First-principles data

When CaMg9Ag3 in #12 is calculated with r2SCAN, the cell volume V is 564.2 Å³, the number of atoms in the cell is 26 and the volume per atom is 21.70 Å³.

When ZnCdO2 in P4/mmm is calculated with LDA, the cell volume (4 atoms) is 44.60 Å³ and the volume per atom is 11.15 Å³.